Computed values

orthorhombic MgFeVO4 [Imma, orthorhombic] by r2SCAN+U -> unit cell volume 297.4 Å³, number of formula units Z 4
Ba3Si2As4 [C2/c] by r2SCAN -> unit cell volume (Z = 4) 1106 Å³
trigonal Sc3PBi2 [P-3m1, trigonal] by PBEsol -> unit cell volume (6 atoms) 139.0 Å³, volume per atom 23.17 Å³
rhombohedral CdBr2 [R-3m, rhombohedral] by HSE06+D3 -> volume of the unit cell (hexagonal axes, Z = 6) 588.4 Å³
monoclinic Ga2S3 [Cc, monoclinic] by r2SCAN -> volume of the conventional unit cell 439.4 Å³, number of atoms in the cell 20, volume per atom 21.97 Å³
trigonal CaLaLuO2F4 [P3m1, trigonal] by r2SCAN -> cell volume V (Z = 1) 125.5 Å³, volume per atom 13.95 Å³
FeBSe3 [C2/m] by r2SCAN+rVV10 -> unit cell volume (Z = 4) 444.6 Å³
orthorhombic K2BaPt2 [Ibam, orthorhombic] by PBE -> unit cell volume (Z = 4) 792.4 Å³
GdFeO3 perovskite by PBE+D3 -> volume of the unit cell (Z = 4) 229.2 Å³
orthorhombic Cs2Te [Pnma, orthorhombic] by r2SCAN -> cell volume 638.5 Å³, number of formula units Z 4, volume per atom 53.21 Å³
hexagonal CdSe [P63/mmc, hexagonal] by PBEsol -> unit cell volume 90.80 Å³, number of atoms in the cell 4
rhombohedral AlIn2GaO6 [R3, rhombohedral] by PBE -> unit cell volume (hexagonal axes) 337.2 Å³, number of formula units Z 3
Co2AlNi2 [C2/m] by PBEsol -> volume of the conventional unit cell (10 atoms) 108.4 Å³
Sr5Sn2Bi2 [Cmce] by r2SCAN+rVV10 -> conventional cell volume (Z = 4) 1329 Å³
tetragonal UPSe [P4/nmm, tetragonal] by rVV10 -> cell volume V 131.7 Å³, number of formula units Z 2, volume per atom 21.95 Å³
tetragonal ZnIn2SnSb4 [I-42m, tetragonal] by r2SCAN -> unit cell volume 534.3 Å³, number of formula units Z 2, volume per atom 33.40 Å³
trigonal Cs2LiGaCl6 [P-3m1, trigonal] by r2SCAN+rVV10 -> unit-cell volume (Z = 1) 263.9 Å³, volume per atom 26.39 Å³
rhombohedral CsNi2Se3 [R-3m, rhombohedral] by r2SCAN+rVV10 -> volume of the unit cell (hexagonal axes) 895.3 Å³, number of formula units Z 6
BaSrHf2O6 [P4/mmm] by PBEsol (remark: doubtful) -> unit cell volume 142.0 Å³, number of atoms in the cell 10
monoclinic Be2Ge2P3Sb [C2, monoclinic] by HSE06 -> unit cell volume 304.9 Å³, number of atoms in the cell 16
hexagonal NaRh6B4 [P6/mmm, hexagonal] by r2SCAN -> unit-cell volume (Z = 1) 150.9 Å³, volume per atom 13.72 Å³
CsKMnF4 [I4mm] by PBEsol -> conventional cell volume (14 atoms) 253.6 Å³
triclinic Bi4O5F2 [P-1, triclinic] by r2SCAN -> unit-cell volume 193.9 Å³, number of formula units Z 1
monoclinic HfZr2Se3Te3 [Cm, monoclinic] by rVV10 -> volume of the unit cell 521.6 Å³, number of atoms in the cell 18